DFT results

At the r2SCAN level, RbAlSiO4 (space group Pna21) shows a dimensionless Fröhlich coupling strength for electrons of 4.10, a polaron binding energy for electrons of 167 meV, an electron polaron mass of 1.2 mₑ, a hole Fröhlich coupling constant of 11.8 and an average LO phonon energy of 38 meV. At the r2SCAN+rVV10 and r2SCAN level, CuInGeSe₄ (space group I-4) shows a dimensionless Fröhlich coupling strength for electrons of 0.271, a polaron binding energy for electrons of 6.3 meV, an electron polaron mass of 0.16 mₑ, a hole Fröhlich coupling constant of 0.536, a stabilisation energy of the hole polaron of 13 meV and a polaron-renormalized hole effective mass of 0.71 mₑ. According to r2SCAN, 3R-AgInO₂ has a dimensionless Fröhlich coupling strength for electrons of 0.657, a polaron binding energy for electrons of 42 meV, an electron polaron mass of 0.36 mₑ, a hole Fröhlich coupling constant of 1.61 and a stabilisation energy of the hole polaron of 104 meV. At the r2SCAN level, gamma-eucryptite (LiAlSiO₄) shows a dimensionless Fröhlich coupling strength for electrons of 1.95, a polaron binding energy for electrons of 178 meV, an electron polaron mass of 0.73 mₑ, a hole Fröhlich coupling constant of 7.39 and an average LO phonon energy of 89 meV. At the r2SCAN level, La₂SiO₄Te (space group Pbcm) shows a dimensionless Fröhlich coupling strength for electrons of 5.77, a hole Fröhlich coupling constant of 3.12, a stabilisation energy of the hole polaron of 123 meV and an average LO phonon energy of 37 meV. According to r2SCAN, Ba4Ta2O9 (space group P63/m) has a dimensionless Fröhlich coupling strength for electrons of 3.82, a polaron binding energy for electrons of 201 meV, an electron polaron mass of 2.6 mₑ and an average LO phonon energy of 50 meV. At the r2SCAN+rVV10 and r2SCAN level, Sr₂SiSe₂S₂ (space group P2₁/m) shows a dimensionless Fröhlich coupling strength for electrons of 3.46, a polaron binding energy for electrons of 67 meV, an electron polaron mass of 1.6 mₑ, a hole Fröhlich coupling constant of 3.27, a stabilisation energy of the hole polaron of 68 meV and an average LO phonon energy of 19 meV. At the r2SCAN+rVV10 and r2SCAN level, TaIrSe₄ (space group Cm) shows a dimensionless Fröhlich coupling strength for electrons of 0.352, a polaron binding energy for electrons of 6.8 meV, an electron polaron mass of 0.57 mₑ, a hole Fröhlich coupling constant of 0.542, a stabilisation energy of the hole polaron of 11 meV and a polaron-renormalized hole effective mass of 1.3 mₑ. At the r2SCAN level, LaCuOSe (space group P4/nmm) shows a dimensionless Fröhlich coupling strength for electrons of 1.49, a polaron binding energy for electrons of 56 meV, an electron polaron mass of 0.82 mₑ, a hole Fröhlich coupling constant of 1.76, a stabilisation energy of the hole polaron of 66 meV and a polaron-renormalized hole effective mass of 1.2 mₑ. According to r2SCAN+rVV10 and r2SCAN, SbN₂F₅ (space group Immm) has a dimensionless Fröhlich coupling strength for electrons of 5.02, a polaron binding energy for electrons of 217 meV, a hole Fröhlich coupling constant of 14.5 and an average LO phonon energy of 40 meV. According to r2SCAN, Zn₂SiO₄-V (space group Imma) has a dimensionless Fröhlich coupling strength for electrons of 1.58, a polaron binding energy for electrons of 113 meV, an electron polaron mass of 0.44 mₑ, a hole Fröhlich coupling constant of 4.18, a stabilisation energy of the hole polaron of 307 meV and an average LO phonon energy of 70 meV. At the r2SCAN level, Ba₁₂Cl₅F₁₉ (space group P-62m) shows a dimensionless Fröhlich coupling strength for electrons of 4.66, a polaron binding energy for electrons of 175 meV, an electron polaron mass of 2.4 mₑ, a hole Fröhlich coupling constant of 21.2 and an average LO phonon energy of 35 meV. At the r2SCAN+rVV10 and r2SCAN level, olivine-type Mg₂SnSe₄ shows a dimensionless Fröhlich coupling strength for electrons of 1.04, a polaron binding energy for electrons of 35 meV, an electron polaron mass of 0.56 mₑ, a hole Fröhlich coupling constant of 1.73, a stabilisation energy of the hole polaron of 58 meV and a polaron-renormalized hole effective mass of 2.5 mₑ. According to r2SCAN+rVV10 and r2SCAN, PdSiSe₃ (space group C2/m) has a dimensionless Fröhlich coupling strength for electrons of 0.138, a polaron binding energy for electrons of 5.8 meV, an electron polaron mass of 0.41 mₑ, a hole Fröhlich coupling constant of 0.229, a stabilisation energy of the hole polaron of 9.7 meV and a polaron-renormalized hole effective mass of 1.1 mₑ. At the r2SCAN level, Sr₂LaSbO₆ (space group P2₁/c) shows a dimensionless Fröhlich coupling strength for electrons of 2.74, a polaron binding energy for electrons of 165 meV, an electron polaron mass of 1.2 mₑ and an average LO phonon energy of 58 meV. According to r2SCAN, BiSiF7 (space group P21) has a dimensionless Fröhlich coupling strength for electrons of 6.30, a hole Fröhlich coupling constant of 9.42 and an average LO phonon energy of 51 meV. According to r2SCAN, Mg₃ZnO₄ (space group P-43m) has a dimensionless Fröhlich coupling strength for electrons of 1.20, a polaron binding energy for electrons of 100 meV, an electron polaron mass of 0.41 mₑ, a hole Fröhlich coupling constant of 4.12, a stabilisation energy of the hole polaron of 359 meV and a polaron-renormalized hole effective mass of 12 mₑ. At the r2SCAN level, Pb(OH)Br (space group Pnma) shows a dimensionless Fröhlich coupling strength for electrons of 4.09, a polaron binding energy for electrons of 96 meV and an average LO phonon energy of 23 meV. According to r2SCAN, La₂MgSiO₆ (space group R-3) has a dimensionless Fröhlich coupling strength for electrons of 2.63, a polaron binding energy for electrons of 183 meV, an electron polaron mass of 1.6 mₑ, a hole Fröhlich coupling constant of 3.99, a stabilisation energy of the hole polaron of 284 meV and a polaron-renormalized hole effective mass of 5.9 mₑ. According to r2SCAN, SrYCuS₃ (space group Cmcm) has a dimensionless Fröhlich coupling strength for electrons of 1.71, a polaron binding energy for electrons of 56 meV, an electron polaron mass of 0.91 mₑ, a hole Fröhlich coupling constant of 2.02, a stabilisation energy of the hole polaron of 66 meV and a polaron-renormalized hole effective mass of 1.3 mₑ. According to r2SCAN, CaSc₂O₄ (space group Pnma) has a dimensionless Fröhlich coupling strength for electrons of 2.64, a polaron binding energy for electrons of 212 meV, an electron polaron mass of 1.8 mₑ and an average LO phonon energy of 78 meV. According to r2SCAN, Ag₂AlBS₄ (space group I-4) has a dimensionless Fröhlich coupling strength for electrons of 0.449, a polaron binding energy for electrons of 19 meV, an electron polaron mass of 0.28 mₑ, a hole Fröhlich coupling constant of 0.895, a stabilisation energy of the hole polaron of 39 meV and a polaron-renormalized hole effective mass of 1.2 mₑ. At the r2SCAN level, CaLa₂TiO₆ (space group P2₁/c) shows a dimensionless Fröhlich coupling strength for electrons of 3.82, a polaron binding energy for electrons of 276 meV, an electron polaron mass of 5.1 mₑ and an average LO phonon energy of 69 meV. According to r2SCAN+rVV10 and r2SCAN, orthorhombic CsPbBr₃ (space group Pnma) has a dimensionless Fröhlich coupling strength for electrons of 5.18, a polaron binding energy for electrons of 87 meV, a hole Fröhlich coupling constant of 6.23 and an average LO phonon energy of 15 meV. At the r2SCAN level, Ca₂TiSn₂O₈ (space group C2/m) shows a dimensionless Fröhlich coupling strength for electrons of 2.37, a polaron binding energy for electrons of 172 meV, an electron polaron mass of 1.1 mₑ and an average LO phonon energy of 71 meV.